Computed values

TaWC2 (R-3m) / r2SCAN meta-GGA / volume 10.7 Å³/atom
Zn₂SiSe₄ (I-4, No. 82) / r2SCAN+rVV10 / volume 22.8 Å³/atom